When HfIr3B2 (P6/mmm) is calculated with DFT (r2SCAN), the total spin moment is 0.00 μB/formula unit.

We ran HSE03 on MnFeAu4Pd3 (Cm) (remark: another spin order may be lower) and found that its net moment is 8.43 μB/formula unit.